DFT results

Q: What does r²SCAN give for Au3Zr5B (P6_3/mcm)?
A: The plasma frequency ωp is 2.04 eV, the √⟨v_F²⟩ is 1.89 ×10⁵ m/s, the ρ·λ is 27.4 ×10⁻¹⁶ Ω m², the lowest free-carrier plasma energy is 1.29 eV, the ħω_p (max) is 3.02 eV and the ρ0λ along the best axis is 15.4 ×10⁻¹⁶ Ω m².

Task: estimate the r²SCAN result for VAu (P21/m).
Answer: cell parameter a 2.751 Å, b 2.770 Å, lattice parameter c 8.165 Å, density ρ 13.25 g/cm^3, average nearest-neighbor distance 2.616 Å and conventional-cell β 93.14 °

Task: estimate the GGA-PBEsol result for Mg4Ra2Se3S3 (C2).
Answer: polycrystalline P-wave velocity 4.270 km/s, S-wave velocity of the polycrystalline material 2.394 km/s and Debye temperature from elastic constants 271.8 K

Q: What does GGA-PBEsol give for SnZnZr4 (I422)?
A: The second-order elastic constant C33 is 163.3 GPa, the second-order elastic constant C44 is 75.23 GPa, the direction-averaged Drude plasma frequency is 3.143 eV, the intraband plasma frequency ωp (E ∥ ab) is 2.530 eV, the Drude plasma energy ħω_p along the c axis is 4.103 eV and the bulk resistivity × MFP, directional mean is 15.70 10⁻¹⁶ Ω m².

Task: estimate the r²SCAN result for GaAg2Ca5 (I4/mcm).
Answer: Ca 3d projected DOS at the Fermi level (states/eV per Ca atom) 0.49, Ag 4d projected DOS at the Fermi level (states/eV per Ag atom) 0.028, Ga 4s projected DOS at the Fermi level (states/eV per Ga atom) 0.025 and Ga 4p projected DOS at the Fermi level (states/eV per Ga atom) 0.81

Q: What does r²SCAN+rVV10 give for Np-237 Mossbauer data on NpPb2Tl3Se6 (C2/m)?
A: The neptunium isomer shift referenced to NpAl2 is -11 mm/s.

Q: What does r²SCAN give for ScMg2Au2Zn2 (R-3m)?
A: The real permittivity ε′ at 633 nm is -7.0 and the dielectric loss factor ε″ at 633 nm wavelength is 13.

Q: What does LDA give for Al2CoCu2Nb (Pmma) (ε_[010] = +2%, uniaxial)?
A: The mean atomic volume is 12.6 Å3/atom.